First-principles data

According to HSE06 with spin–orbit coupling, holes in the valence band of TaON [I41md, No. 109] has a thermopower S with 1e+18 carriers/cm³ at 900 K of 656 uV/K, a thermopower S with 1e+19 carriers/cm³ at 900 K of 458 uV/K, a thermopower S with 1e+20 carriers/cm³ at 900 K of 267 uV/K and a thermopower S with 1e+21 carriers/cm³ at 900 K of 130 uV/K.
According to r2SCAN with spin–orbit coupling, holes in the valence band of SnCdSbAs [I212121, No. 24] (remark: The undoped crystal's own electrons and holes change the coefficient by 10 μV/K or more up to 10¹⁹ per cm³ at 300 K, up to 10¹⁹ at 600 K and up to 10²⁰ at 900 K, and the second set's often at heavier doping and lower temperature too. Those values, of which some even have their sign reversed, hang on the gap, and on giving electrons and holes the same relaxation time. r2SCAN usually makes a gap too narrow. HSE06 gives these bands a gap of 0.01 eV) has a thermopower S with 1e+18 carriers/cm³ at 900 K of -76 uV/K, a thermopower S with 1e+19 carriers/cm³ at 900 K of -16 uV/K, a thermopower S with 1e+20 carriers/cm³ at 900 K of 180 uV/K and a thermopower S with 1e+21 carriers/cm³ at 900 K of 96 uV/K.
At the HSE06 with spin–orbit coupling level, holes in BaAgScSe2S [Cmcm] shows a thermopower S with 1e+18 carriers/cm³ at 900 K of 624 uV/K, a thermopower S with 1e+19 carriers/cm³ at 900 K of 427 uV/K, a thermopower S with 1e+20 carriers/cm³ at 900 K of 243 uV/K and a thermopower S with 1e+21 carriers/cm³ at 900 K of 106 uV/K.
At the r2SCAN with spin–orbit coupling level, electrons in BaV2O6 [C2/m] (remark: The electrons are so heavy that they may hop rather than move in bands, which the calculation assumes) shows a thermopower S with 1e+18 carriers/cm³ at 900 K of -914 uV/K, a thermopower S with 1e+19 carriers/cm³ at 900 K of -716 uV/K, a thermopower S with 1e+20 carriers/cm³ at 900 K of -517 uV/K and a thermopower S with 1e+21 carriers/cm³ at 900 K of -316 uV/K.
According to r2SCAN with spin–orbit coupling, electrons in SrS3 [Aea2] has a thermopower S with 1e+18 carriers/cm³ at 900 K of -728 uV/K, a thermopower S with 1e+19 carriers/cm³ at 900 K of -538 uV/K, a thermopower S with 1e+20 carriers/cm³ at 900 K of -342 uV/K and a thermopower S with 1e+21 carriers/cm³ at 900 K of -158 uV/K.
According to HSE06 with spin–orbit coupling, conduction electrons in ordered Ba0.2Ca0.8Te [C2/m, No. 12] has a thermopower S with 1e+18 carriers/cm³ at 900 K of -623 uV/K, a thermopower S with 1e+19 carriers/cm³ at 900 K of -426 uV/K, a thermopower S with 1e+20 carriers/cm³ at 900 K of -233 uV/K and a thermopower S with 1e+21 carriers/cm³ at 900 K of -71 uV/K.
At the r2SCAN with spin–orbit coupling level, electrons in Hf3GeO8 [I-42m] shows a thermopower S with 1e+18 carriers/cm³ at 900 K of -820 uV/K, a thermopower S with 1e+19 carriers/cm³ at 900 K of -622 uV/K, a thermopower S with 1e+20 carriers/cm³ at 900 K of -424 uV/K and a thermopower S with 1e+21 carriers/cm³ at 900 K of -229 uV/K.
At the HSE06 with spin–orbit coupling level, electrons in VO(PO4) [P4/n] (remark: The electrons are so heavy that they may hop rather than move in bands, which the calculation assumes) shows a thermopower S with 1e+18 carriers/cm³ at 900 K of -860 uV/K, a thermopower S with 1e+19 carriers/cm³ at 900 K of -662 uV/K, a thermopower S with 1e+20 carriers/cm³ at 900 K of -464 uV/K and a thermopower S with 1e+21 carriers/cm³ at 900 K of -264 uV/K.
According to HSE06 with spin–orbit coupling, conduction electrons in Ba3BO7P [P63mc, No. 186] has a thermopower S with 1e+18 carriers/cm³ at 900 K of -579 uV/K, a thermopower S with 1e+19 carriers/cm³ at 900 K of -381 uV/K, a thermopower S with 1e+20 carriers/cm³ at 900 K of -191 uV/K and a thermopower S with 1e+21 carriers/cm³ at 900 K of -49 uV/K.
According to HSE06 with spin–orbit coupling, electrons in Hg2SO4 [P2/c] has a thermopower S with 1e+18 carriers/cm³ at 900 K of -533 uV/K, a thermopower S with 1e+19 carriers/cm³ at 900 K of -336 uV/K and a thermopower S with 1e+20 carriers/cm³ at 900 K of -155 uV/K.
At the r2SCAN with spin–orbit coupling level, conduction electrons in TlAs2O6 [P-31m, No. 162] shows a thermopower S with 1e+18 carriers/cm³ at 900 K of -480 uV/K, a thermopower S with 1e+19 carriers/cm³ at 900 K of -286 uV/K and a thermopower S with 1e+20 carriers/cm³ at 900 K of -118 uV/K.
At the r2SCAN with spin–orbit coupling level, electrons in Y4Si2O7S3 [I41/amd] shows a thermopower S with 1e+18 carriers/cm³ at 900 K of -655 uV/K, a thermopower S with 1e+19 carriers/cm³ at 900 K of -456 uV/K and a thermopower S with 1e+20 carriers/cm³ at 900 K of -258 uV/K.